{"compound": "anatase titanium dioxide", "space_group": "I4_1/amd", "system": "ε_[100] = -0.5%, uniaxial", "method": "MACE-MPA-0 (machine-learned potential)", "energy relative to the unstrained cell [meV/atom]": 0.155, "uniaxial stress, positive in tension [GPa]": -0.835}
{"compound": "SbSO", "space_group": "I4/mmm", "system": "ε_[110] = +1%, uniaxial", "method": "r2SCAN", "lowest optical phonon at the zone centre (negative if imaginary) [cm⁻¹]": -120.9}